First-principles data

PdNiAuIn (Pmmm), -3% biaxial strain in (001), no Poisson relaxation
functional: rev-vdW-DF2
near-Fermi-level density of states (DOS, window half-width ≈ 0.2 eV): 0.260 states/eV per atom
E$_{strain}$: 33.57 meV atom⁻¹
direction-averaged in-plane stress σ$_{ip}$ (positive for tension): -12.28 GPa

Ag$_{2}$ZnSiS$_{4}$ (Pmn2$_{1}$)
functional: PBEsol
CBM effective mass: 0.19 m_0

Cu$_{0.625}$Ag$_{0.375}$AlSe$_{2}$ (I-42d), disordered solid solution
functional: r²SCAN
formation enthalpy: -0.7 eV atom⁻¹

Pb$_{3}$CdNb$_{2}$O$_{9}$ (Cm)
functional: r²SCAN
atomic volume: 15 Å³ per atom

Mg$_{3}$HgSSe$_{3}$ (Amm2)
functional: LAK
atomic volume: 27 Å³ per atom

Ta$_{3}$Mo$_{5}$ (Im-3m), neutral Mo vacancy (next to 8 Mo), 32-atom simulation cell, Mo-rich chemical potentials
functional: r²SCAN+SOC
energy of formation: 4.7 eV

delafossite PdCrO$_{2}$
functional: LAK
bulk elastic modulus: 176 GPa

La2Mg4IrCu (Amm2)
functional: r²SCAN
V$_{zz}$(Cu): 5.27 ×10²¹ V/m²
η$_{Q}$(Cu): 0.59
unsigned quadrupole coupling constant (QCC) of Cu: 28.1 MHz
maximum copper nuclear quadrupole resonance (NQR) frequency: 14.8 MHz

Ru$_{2}$Pt (I4/mmm)
functional: r²SCAN
DOS at the Fermi level (SOC included): 0.82 per eV per atom
spin-orbit-corrected cohesive energy E$_{coh}$: 5.80 eV atom⁻¹

Sn$_{2}$H$_{3}$CPO$_{3}$Cl$_{2}$ (P-1)
functional: r²SCAN+rVV10
C$_{45}$: 0.3 GPa
C$_{46}$: 0.8 GPa
C$_{56}$: 0.2 GPa

(011) Mg(BrO$_{3}$)$_{2}$·H$_{2}$O surface (P2$_{1}$/c)
functional: r²SCAN
surface energy γ: 0.2 J/m^2

Tl$_{2}$HgNpI$_{6}$ (R3)
functional: r²SCAN+U
Np-projected spin moment magnitude from a calculation with spin-orbit coupling: 3.04 μB
net μ$_{spin}$ (SOC): 2.91 μB per formula unit

CaPdAu$_{2}$ (P4/mmm)
functional: r²SCAN
atomic volume: 18 Å³ per atom

RbTi$_{2}$Br$_{9}$ (P2/c), vanadium substitutional on Ti, chemical potentials set by the host's decomposition products
functional: r²SCAN+rVV10 with HSE06 band edges
defect formation energy of the +1 charge state for E$_{F}$ at the valence band edge: 0.59 eV
defect formation energy of the 0 charge state for E$_{F}$ at the valence band edge: 1.20 eV
defect formation energy of the -1 charge state for E$_{F}$ at the valence band edge: 2.95 eV

As$_{2}$P (C2/m), evaluated at temperature T = 600 K
functional: r²SCAN+rVV10
median speed of the phonons responsible for heat conduction along the easiest heat-flow direction: 2.3 km/s
κ-weighted median phonon lifetime for transport along the most conductive direction: 9.5 ps

UNp$_{4}$S$_{10}$ (I4/m)
functional: r²SCAN
effective density of states for holes at T = 300 K: 8.2e+20 per cm³
separation of the two highest valence bands in the VBM spin channel: 0.00 eV
energy spacing ΔE between the α- and β-spin valence-band tops: 0.74 eV

Sc$_{6}$As$_{5}$S (C2/m)
functional: r²SCAN
C$_{11}$: 177 GPa
C$_{12}$: 46.9 GPa
C$_{13}$: 57.8 GPa
C$_{22}$: 177 GPa
C$_{23}$: 58.3 GPa
C$_{33}$: 165 GPa

CsK$_{2}$Np$_{3}$S$_{8}$ (Pc)
functional: r²SCAN+rVV10
n-type DOS effective mass: 3.7 m_0
N$_{c}$ at 300 K: 1.8e+20 per cm³
energy separation to the next conduction band of the same spin: 0.00 eV
E$_{CBM}$(opposite spin) − E$_{CBM}$: 1.03 eV
m$_{h}$: 5.5 m_0
density of states effective mass of holes: 2.4 m_0

wurtzite BeO (P63mc), -2% biaxial strain in the (10-10) plane
functional: HSE06+BSE
E$_{b}$^exc of the direct-exciton ground state: 0.676 eV
energy of the first bright exciton: 9.208 eV
index of refraction at 589 nm (excitons included): 1.785
lab value: unstrained BeO (hexagonal, P63mc): refractive index 1.72 (at 589 nm); unstrained BeO (wurtzite, P63mc): exciton binding energy 175 meV

Bi12SnO20 (I23), Sb on Sn's site, in the growth that favours it most
functional: r²SCAN with HSE06 band edges
defect formation energy of the +1 charge state for E$_{F}$ at the valence band edge: -2.35 eV

chalcopyrite ZnSiSb$_{2}$
functional: Boltzmann equation in r²SCAN+rVV10
coherence fraction κ$_{C}$/(κ$_{P}$ + κ$_{C}$) at 300 K from r2SCAN BTE calculations: 0.62 %
κ$_{L}$,max/κ$_{L}$,min at 300 K (r2SCAN, BTE): 1.07
lowest directional κ$_{L}$ at 300 K (r2SCAN, phonon BTE): 20.45 W m⁻¹ K⁻¹
mean relative phonon linewidth at 300 K (BTE, r2SCAN): 0.56 %
direction-averaged lattice thermal conductivity κ$_{L}$ at 300 K from dispersion-corrected r2SCAN: 21.3 W m⁻¹ K⁻¹

Ca$_{5}$ZnO$_{6}$ (C2/m)
functional: r²SCAN
shortest Zn–O distance: 2.27 angstrom
shortest Ca–O distance: 2.34 angstrom

Zr$_{4}$O$_{5}$N$_{2}$ (I4cm), evaluated at temperature T = 300 K
functional: r²SCAN
intragranular κ$_{lat}$ along the a axis (grain size 100 nm): 3.9 W m⁻¹ K⁻¹
κ$_{L}$ along b in a single 100 nm grain: 3.9 W m⁻¹ K⁻¹
c-axis lattice thermal conductivity of a single 100 nm grain: 4.3 W m⁻¹ K⁻¹

Ta$_{5}$Ge (P2/m)
functional: PET-OMat-S (machine-learned potential)
atomic volume: 18 Å³ per atom